{"formula": "RaCaSbH", "sg": "P4/nmm", "xc": "r²SCAN", "total magnetic moment [μB per formula unit]": 0.00}
{"formula": "Ag2RuF6", "sg": "P42/mnm", "xc": "r²SCAN", "remark": "the magnetic order is undecided", "total magnetic moment [μB per formula unit]": 2.00}
{"formula": "GdYSb2", "sg": "R-3m", "xc": "r²SCAN+D3(BJ)", "remark": "another spin order may be lower", "total magnetic moment [μB per formula unit]": 7.00}
{"formula": "MnEuSi₂O₆", "sg": "C2/c", "xc": "PBE+U", "total magnetic moment [μB per formula unit]": 0.00}
{"formula": "GdLiOS", "sg": "P4/nmm", "xc": "GGA-PBE", "remark": "other calculations of this phase find no net moment", "total magnetic moment [μB per formula unit]": 7.0}
{"formula": "CoMo₄Ti₅", "sg": "P4/mmm", "xc": "GGA-PBEsol", "total magnetic moment [μB per formula unit]": 0.32}
{"formula": "PtBaSb", "sg": "Pnma", "xc": "r²SCAN", "total magnetic moment [μB per formula unit]": 0.00}
{"formula": "MnScGe", "sg": "P-62m", "xc": "GGA-PBEsol", "remark": "other calculations of this phase find no net moment", "total magnetic moment [μB per formula unit]": 2.11}
{"formula": "K3YOs2O9", "sg": "P-3m1", "xc": "r²SCAN", "total magnetic moment [μB per formula unit]": 0.00}
{"formula": "Ge₁₁MoTe₈Se₄", "sg": "P3m1", "xc": "r²SCAN+rVV10", "total magnetic moment [μB per formula unit]": 3.98}
{"formula": "SnNiTe", "sg": "Pmn2₁", "xc": "r²SCAN", "total magnetic moment [μB per formula unit]": 0.00}
{"formula": "Al₂Mo₃Nb₃", "sg": "R32", "xc": "r²SCAN+rVV10", "total magnetic moment [μB per formula unit]": 0.00}
{"formula": "Ni4In", "sg": "Imma", "xc": "r²SCAN+rVV10", "remark": "another spin order may be lower", "total magnetic moment [μB per formula unit]": 1.51}
{"formula": "TbH₃ (terbium trihydride)", "sg": "Fm-3m", "xc": "r²SCAN", "remark": "4f moments left out", "total magnetic moment [μB per formula unit]": 0.00}
{"formula": "AgCu₂Ni₄Co₅", "sg": "Cm", "xc": "GGA-PBEsol", "remark": "another spin order may be lower", "total magnetic moment [μB per formula unit]": 10.45}
{"formula": "VHfSe₂Te₂", "sg": "P2/m", "xc": "LDA", "remark": "another spin order may be lower", "total magnetic moment [μB per formula unit]": 0.61}
{"formula": "RhTa13O34", "sg": "P-1", "xc": "r²SCAN+rVV10", "total magnetic moment [μB per formula unit]": 0.00}
{"formula": "Sn₅Pd₃Sr₂", "sg": "Ibam", "xc": "r²SCAN", "total magnetic moment [μB per formula unit]": 0.00}
{"formula": "WTiS3Te", "sg": "P3m1", "xc": "rVV10", "total magnetic moment [μB per formula unit]": 0.12}
{"formula": "SrNi2Ge2", "sg": "I4/mmm", "xc": "GGA-PBEsol", "total magnetic moment [μB per formula unit]": 0.00}
{"formula": "SnMgAs₂", "sg": "P-4m2", "xc": "r²SCAN+rVV10", "total magnetic moment [μB per formula unit]": 0.00}
{"formula": "HfCu₂K₂Te₄", "sg": "C222", "xc": "r²SCAN+rVV10", "total magnetic moment [μB per formula unit]": 0.00}
{"formula": "PdFe₇", "sg": "R-3m", "xc": "LDA", "remark": "another spin order may be lower", "total magnetic moment [μB per formula unit]": 17.78}
{"formula": "Ba(OH)₂ (barium hydroxide)", "sg": "Pnma", "xc": "r²SCAN", "total magnetic moment [μB per formula unit]": 0.00}